[DFT-r2SCAN] Bi₆HgO₄(AsO₄)₄ (P1̄, #2): E_hull = 0.0 meV per atom, cohesive energy E_c = 4.02 eV per atom, crystal density = 7.67 g/cm3, ΔE_f with SOC = -1.266 eV per atom
[r2SCAN+U] LiMn4O8 (P212121): E_hull = 34 meV per atom, crystal density = 4.31 g/cm3